Computed values

Compound  Symmetry  Case  Functional  Result  experiment
6H-ZnS  P63mc  at 4.5 GPa  PBEsol  min. optical phonon freq. at Γ (imag. as negative) 40.32 cm-1; one-third of the trace of the high-frequency dielectric tensor 6.081; long-wavelength index of refraction (isotropic average) 2.466; optical birefringence (extraordinary minus ordinary) 0.011  ZnS (wurtzite, P63mc) at ambient pressure: size of the birefringence = 0.004 (single crystal, at 1400 nm); ZnS (zincblende, F-43m) at ambient pressure: electronic permittivity = 5.14; ZnS (β, F-43m) at ambient pressure: refractive index = 2.3 (300 K)
Al2Se3  P3m1  -  r²SCAN+rVV10  Al 3p orbital occupancy per atom 1.7; Se 4p orbital occupancy per atom 4.6; occupied Se 4p band centre relative to the VBM -2.59 eV  -
YGa2 contact on 4H-SiC(000-1)  -  -  r2SCAN  interfacial energy σ 1.70 J/m²  -
vanadium(V) oxyfluoride  P1  -  r²SCAN+rVV10  rigid-layer exfoliation energy 21.4 meV/Å^2; bulk interlayer spacing 3.92 Å; shortest interlayer contact 2.77 Å  -